First-principles data

Compound & Space group & Method & Result \\
\hline
NbCrB2 & Amm2 & DFT (r2SCAN) & Nb 4d partial density of states at the Fermi level per eV per Nb atom 0.59; Cr 3d partial density of states at the Fermi level per eV per Cr atom 1.19; B 2p partial density of states at the Fermi level per eV per B atom 0.099 \\
Cu3Zn2Ga & #65 & DFT (r2SCAN) & Cu 3d partial density of states at the Fermi level per eV per Cu atom 0.057; Zn 3d partial density of states at the Fermi level per eV per Zn atom 0.005; Ga 4s partial density of states at the Fermi level per eV per Ga atom 0.062; Ga 4p partial density of states at the Fermi level per eV per Ga atom 0.26 \\
Zr4MnBi & #62 & DFT (r2SCAN) & Zr 4d partial density of states at the Fermi level per eV per Zr atom 0.67; Mn 3d partial density of states at the Fermi level per eV per Mn atom 0.32; Bi 6s partial density of states at the Fermi level per eV per Bi atom 0.009; Bi 6p partial density of states at the Fermi level per eV per Bi atom 0.068 \\
Mn3GeC & #221 & DFT (r2SCAN) & Mn 3d partial density of states at the Fermi level per eV per Mn atom 0.85; Ge 4s partial density of states at the Fermi level per eV per Ge atom 0.024; Ge 4p partial density of states at the Fermi level per eV per Ge atom 0.37; C 2p partial density of states at the Fermi level per eV per C atom 0.13 \\
RbAg4Cl7 & Immm & r2SCAN+rVV10 & Ag 4d partial density of states at the Fermi level per eV per Ag atom 0.47; Cl 3p partial density of states at the Fermi level per eV per Cl atom 0.37 \\
ScMg2Rh3 & P-3m1 & DFT (r2SCAN) & Sc 3d partial density of states at the Fermi level per eV per Sc atom 0.23; Rh 4d partial density of states at the Fermi level per eV per Rh atom 0.44 \\
MgPtAu4 & #15 & DFT (r2SCAN) & Pt 5d partial density of states at the Fermi level per eV per Pt atom 0.41; Au 5d partial density of states at the Fermi level per eV per Au atom 0.098 \\
La3ScMg2 & #65 & DFT (r2SCAN) & La 5d partial density of states at the Fermi level per eV per La atom 1.48; La 4f partial density of states at the Fermi level per eV per La atom 0.14; Sc 3d partial density of states at the Fermi level per eV per Sc atom 1.47 \\
Mg6NiIn2 & #189 & DFT (r2SCAN) & Ni 3d partial density of states at the Fermi level per eV per Ni atom 0.39; In 5s partial density of states at the Fermi level per eV per In atom 0.063; In 5p partial density of states at the Fermi level per eV per In atom 0.67 \\
CaY2Mg3 & P4/mmm & DFT (r2SCAN) & Ca 3d partial density of states at the Fermi level per eV per Ca atom 0.73; Y 4d partial density of states at the Fermi level per eV per Y atom 1.49 \\
Sc4Ag3Al & #166 & DFT (r2SCAN) & Sc 3d partial density of states at the Fermi level per eV per Sc atom 0.97; Ag 4d partial density of states at the Fermi level per eV per Ag atom 0.077; Al 3p partial density of states at the Fermi level per eV per Al atom 0.36 \\
V2MnRh9 & P4/mmm & DFT (r2SCAN) & V 3d partial density of states at the Fermi level per eV per V atom 0.72; Mn 3d partial density of states at the Fermi level per eV per Mn atom 0.43; Rh 4d partial density of states at the Fermi level per eV per Rh atom 0.68 \\
NiIrAu & #129 & DFT (r2SCAN) & Ni 3d partial density of states at the Fermi level per eV per Ni atom 1.05; Ir 5d partial density of states at the Fermi level per eV per Ir atom 0.87; Au 5d partial density of states at the Fermi level per eV per Au atom 0.11 \\
BaAu3Si2 & C2/m & DFT (r2SCAN) & Ba 5d partial density of states at the Fermi level per eV per Ba atom 0.46; Au 5d partial density of states at the Fermi level per eV per Au atom 0.041; Si 3p partial density of states at the Fermi level per eV per Si atom 0.18 \\
Sc2Mn4Ga3C3 & #15 & DFT (r2SCAN) & Sc 3d partial density of states at the Fermi level per eV per Sc atom 0.39; Mn 3d partial density of states at the Fermi level per eV per Mn atom 0.55; Ga 4s partial density of states at the Fermi level per eV per Ga atom 0.014; Ga 4p partial density of states at the Fermi level per eV per Ga atom 0.14; C 2p partial density of states at the Fermi level per eV per C atom 0.096 \\
HfTi3Sn2C2 & P3m1 & DFT (r2SCAN) & Hf 5d partial density of states at the Fermi level per eV per Hf atom 0.52; Ti 3d partial density of states at the Fermi level per eV per Ti atom 0.76; Sn 5s partial density of states at the Fermi level per eV per Sn atom 0.020; Sn 5p partial density of states at the Fermi level per eV per Sn atom 0.20; C 2p partial density of states at the Fermi level per eV per C atom 0.051 \\